compound; symmetry; case; theory; computed total extent of surface states into the band gap [eV]; computed in-gap extent of occupied surface states above the bulk VBM [eV]; computed extent of unoccupied surface states into the band gap [eV]
Ag₂Ga₂Se₃S; C2; face: (0 0 1); a search for surface states (r2SCAN+rVV10); 0.01; 0.01; 0.00